DFT results

Q: What does QSGW give for GaGeSe (P-3m1)?
A: The least direct gap by QSGW is 1.59 eV.

Task: estimate the QSGW result for rhombohedral Rb3Au3As2 (R-3m, no. 166).
Answer: least direct gap by QSGW 2.67 eV